Computed values

Au3NiLa4 in Pmm2, #25 / r²SCAN / electrons per atom (filled shells, Au 5d) 9.5 / band centre from the Fermi level (filled shells, Au 5d) -5.07 eV